DFT results

Crystal  Space group  Theory  Result
tetragonal Bi2GaSr  No. 123  r2SCAN+rVV10  energy above hull 125 meV/atom; cohesive energy 2.95 eV/atom; states at Fermi level 0.34 per eV per atom; unenhanced Sommerfeld coefficient 3.24 mJ/(mol K²); density 8.20 g/cm³; formation energy with spin-orbit coupling -0.449 eV/atom
tetragonal Bi4AgY2  No. 115  r2SCAN+rVV10  energy above hull 95 meV/atom; cohesive energy 3.71 eV/atom; states at Fermi level 0.44 per eV per atom; unenhanced Sommerfeld coefficient 7.35 mJ/(mol K²); density 9.37 g/cm³; formation energy with spin-orbit coupling -0.551 eV/atom
cubic ZnMgCaSr  No. 216  r2SCAN  energy above hull 94 meV/atom; cohesive energy 1.84 eV/atom; states at Fermi level 0.79 per eV per atom; unenhanced Sommerfeld coefficient 7.44 mJ/(mol K²); density 2.98 g/cm³
orthorhombic PtNiY2  No. 38  r2SCAN  energy above hull 0.0 meV/atom; cohesive energy 5.51 eV/atom; states at Fermi level 0.73 per eV per atom; unenhanced Sommerfeld coefficient 6.88 mJ/(mol K²); density 8.44 g/cm³; formation energy with spin-orbit coupling -0.851 eV/atom
hexagonal Ga2Co3La  No. 191  r2SCAN  energy above hull 158 meV/atom; cohesive energy 4.22 eV/atom; states at Fermi level 0.71 per eV per atom; unenhanced Sommerfeld coefficient 10.02 mJ/(mol K²); density 8.11 g/cm³
orthorhombic RuDyB2  No. 62  r2SCAN  energy above hull 0.0 meV/atom; states at Fermi level 0.63 per eV per atom; unenhanced Sommerfeld coefficient 5.92 mJ/(mol K²); density 9.58 g/cm³
MgSnBi2  I-42d  r2SCAN+rVV10  energy above hull 99 meV/atom; cohesive energy 2.62 eV/atom; states at Fermi level 0.002 per eV per atom; unenhanced Sommerfeld coefficient 0.024 mJ/(mol K²); density 6.27 g/cm³; formation energy with spin-orbit coupling -0.028 eV/atom
SrYGa3  Cmcm  r2SCAN  energy above hull 32 meV/atom; cohesive energy 3.52 eV/atom; states at Fermi level 0.41 per eV per atom; unenhanced Sommerfeld coefficient 4.85 mJ/(mol K²); density 5.19 g/cm³
rhombohedral Fe3Nb2Ge  No. 166  r2SCAN  energy above hull 29 meV/atom; cohesive energy 5.35 eV/atom; states at Fermi level 1.02 per eV per atom; unenhanced Sommerfeld coefficient 14.40 mJ/(mol K²); density 8.47 g/cm³
La2Au3Al4Si2  Cmmm  r2SCAN  energy above hull 0.0 meV/atom; cohesive energy 4.57 eV/atom; states at Fermi level 0.34 per eV per atom; unenhanced Sommerfeld coefficient 8.8 mJ/(mol K²); density 7.69 g/cm³; formation energy with spin-orbit coupling -0.802 eV/atom
orthorhombic Co3YSi2  No. 74  r2SCAN  energy above hull 26 meV/atom; cohesive energy 5.21 eV/atom; states at Fermi level 0.28 per eV per atom; unenhanced Sommerfeld coefficient 4.02 mJ/(mol K²); density 6.70 g/cm³
tetragonal Al4Au3AgLa2  No. 115  r2SCAN  energy above hull 0.0 meV/atom; cohesive energy 4.28 eV/atom; states at Fermi level 0.55 per eV per atom; unenhanced Sommerfeld coefficient 12.9 mJ/(mol K²); density 8.63 g/cm³; formation energy with spin-orbit coupling -0.770 eV/atom
orthorhombic AuCu2Ca6  No. 71  r2SCAN  energy above hull 73 meV/atom; cohesive energy 2.84 eV/atom; states at Fermi level 0.80 per eV per atom; unenhanced Sommerfeld coefficient 17.10 mJ/(mol K²); density 3.64 g/cm³; formation energy with spin-orbit coupling -0.207 eV/atom
rhombohedral InRu4Sc3  No. 166  r2SCAN  energy above hull 36 meV/atom; cohesive energy 5.41 eV/atom; states at Fermi level 0.74 per eV per atom; unenhanced Sommerfeld coefficient 14.00 mJ/(mol K²); density 8.32 g/cm³
RbFeNbTe3  P21/m  r2SCAN+rVV10  energy above hull 26 meV/atom; cohesive energy 3.96 eV/atom; states at Fermi level 0.06 per eV per atom; unenhanced Sommerfeld coefficient 0.78 mJ/(mol K²); density 5.89 g/cm³; formation energy with spin-orbit coupling -0.615 eV/atom
cubic BiAgMg  No. 216  r2SCAN+rVV10  energy above hull 43 meV/atom; cohesive energy 2.64 eV/atom; states at Fermi level 0.17 per eV per atom; unenhanced Sommerfeld coefficient 1.20 mJ/(mol K²); density 7.73 g/cm³; formation energy with spin-orbit coupling -0.113 eV/atom
Y5GaSe5  C2/m  r2SCAN+rVV10  energy above hull 43 meV/atom; cohesive energy 5.39 eV/atom; states at Fermi level 0.11 per eV per atom; unenhanced Sommerfeld coefficient 3.0 mJ/(mol K²); density 5.23 g/cm³
hexagonal Zn4Au5  No. 193  r2SCAN  energy above hull 25 meV/atom; cohesive energy 2.74 eV/atom; states at Fermi level 0.26 per eV per atom; unenhanced Sommerfeld coefficient 5.58 mJ/(mol K²); density 14.34 g/cm³; formation energy with spin-orbit coupling -0.193 eV/atom
tetragonal MnFe2Si  No. 123  r2SCAN  energy above hull 41 meV/atom; cohesive energy 4.53 eV/atom; states at Fermi level 0.30 per eV per atom; unenhanced Sommerfeld coefficient 2.84 mJ/(mol K²); density 6.94 g/cm³
orthorhombic Sn4Ga2Sr  No. 65  r2SCAN  energy above hull 161 meV/atom; cohesive energy 3.07 eV/atom; states at Fermi level 0.39 per eV per atom; unenhanced Sommerfeld coefficient 6.44 mJ/(mol K²); density 6.06 g/cm³; formation energy with spin-orbit coupling -0.138 eV/atom
Ba2TaO4  I4/mmm  r2SCAN  energy above hull 37 meV/atom; cohesive energy 6.39 eV/atom; states at Fermi level 0.29 per eV per atom; unenhanced Sommerfeld coefficient 4.69 mJ/(mol K²); density 7.70 g/cm³; formation energy with spin-orbit coupling -3.048 eV/atom
hexagonal VTiCAs  No. 186  r2SCAN  energy above hull 0.0 meV/atom; cohesive energy 5.80 eV/atom; states at Fermi level 0.20 per eV per atom; unenhanced Sommerfeld coefficient 1.92 mJ/(mol K²); density 6.19 g/cm³
rhombohedral Zn2Au2Mg2Ca  No. 166  r2SCAN  energy above hull 28 meV/atom; cohesive energy 2.68 eV/atom; states at Fermi level 0.41 per eV per atom; unenhanced Sommerfeld coefficient 6.86 mJ/(mol K²); density 7.16 g/cm³; formation energy with spin-orbit coupling -0.514 eV/atom
tetragonal RuMnTa2  No. 123  r2SCAN  energy above hull 59 meV/atom; cohesive energy 6.59 eV/atom; states at Fermi level 0.67 per eV per atom; unenhanced Sommerfeld coefficient 6.28 mJ/(mol K²); density 14.38 g/cm³; formation energy with spin-orbit coupling -0.241 eV/atom